Computed values

## WMoI2Br4 (Pmma)
r2SCAN+U results
unit cell volume: 573.9 Å³
number of atoms in the cell: 16

## DyMoC2 (Pnma)
DFT (PBEsol) results
unit cell volume: 202.1 Å³
number of atoms in the cell: 16
volume per atom: 12.63 Å³

## CsSb2Se4 (P-1)
MACE-MPA-0+D3(BJ) (machine-learned potential) results
volume of the conventional unit cell: 428.3 Å³
number of formula units Z: 2

## TaMoCN (P3m1)
DFT (PBEsol) results
volume of the unit cell: 42.00 Å³
number of formula units Z: 1

## Hf2ZrB2C2 (R-3m)
r2SCAN meta-GGA results
volume of the conventional unit cell (hexagonal axes): 243.0 Å³
number of atoms in the cell: 21

## RuSb (Pnma)
vdW-DF2 results
unit cell volume (Z = 4): 167.8 Å³
volume per atom: 20.97 Å³

## Hf3ZrTiN5 (Imm2)
SevenNet-l3i5 (machine-learned potential) results
unit cell volume: 229.2 Å³
number of formula units Z: 2

## Co4Al3Ge (Im-3m)
r2SCAN meta-GGA results
volume of the conventional unit cell (Z = 2): 183.5 Å³

## Ba4Pd4Li3AuZn4 (R3m)
r2SCAN meta-GGA results
cell volume (hexagonal axes): 1176 Å³
number of formula units Z: 3

## Li3AlGa2O6 (C2/m)
DFT (PBEsol) results
volume of the unit cell: 206.3 Å³
number of atoms in the cell: 24

## Mo2Co3Si4 (Imm2)
DFT (PBEsol) results
unit cell volume (Z = 2): 241.7 Å³

## TaAg2Pt2 (Cm)
r2SCAN-L results
unit cell volume: 165.5 Å³
number of atoms in the cell: 10